tetragonal LuCuSb2 (#129) by DFT-r2SCAN -> interband ε2 (0.5 eV) 23, interband ε2 (0.75 eV) 20, interband ε2 (1 eV) 16, interband ε2 (1.25 eV) 15, interband ε2 (1.5 eV) 16, interband ε2 (2 eV) 16
orthorhombic BaHgS2 (#26) by DFT-HSE06 -> calculated least direct gap 2.04 eV
tetragonal BaGa4Sb2O12 (#87), at 600 K by DFT-r2SCAN -> lattice thermal conductivity 3.0 W/(m K), isotopically pure lattice thermal conductivity 3.0 W/(m K), lattice thermal conductivity in 100 nm grains 2.5 W/(m K), lattice thermal diffusivity 0.96 mm²/s, isochoric heat capacity 3.15 MJ/(m³ K), heat capacity weighted anharmonic linewidth percent of frequency 3.6
cubic PtIn8O8 (#225), at 300 K by DFT-r2SCAN -> median free path (heat carriers) 130 nm, median speed (heat carriers) 2.8 km/s, median lifetime (heat carriers) 44 ps
BaMn2Ge2 (I4/mmm) by DFT-r2SCAN -> formation energy -0.49 eV per atom
orthorhombic YWB4 (#55), conduction electrons by HSE06 with spin–orbit coupling -> Seebeck coefficient at 300 K (doping 1e+18 per cm³) -572 μV/K, Seebeck coefficient at 300 K (doping 1e+19 per cm³) -376 μV/K, Seebeck coefficient at 300 K (doping 1e+20 per cm³) -193 μV/K, Seebeck coefficient at 300 K (doping 1e+21 per cm³) -54 μV/K
tetragonal Ca2La4Hf2ON (#139) by DFT-r2SCAN -> density of states within about 0.2 eV of the Fermi level 1.204 states/eV per atom
monoclinic Sr2PtRhO6 (#12) by DFT-r2SCAN -> electron density of states mass 12 m_e, effective density of conduction states at 300 K 1.1e+21 per cm³, distance to the next conduction band of its spin 0.28 eV, hole mass 1.9 m_e, hole density of states mass 4.2 m_e, effective density of valence states at 300 K 2.2e+20 per cm³